Computed values

Formula, Space group, Theory, Cell volume [Å³], Number of atoms in the cell, Volume per atom [Å³]
Ba2ZnWO6, Fm-3m, rev-vdW-DF2, 538.8, 40, 13.47